Computed values

When AlN₃P₂ [P3̄m1, #164] is calculated with r2SCAN+D3(BJ), the unit cell volume (Z = 2) is 144.0 Å³ and the volume per atom is 12.00 Å³.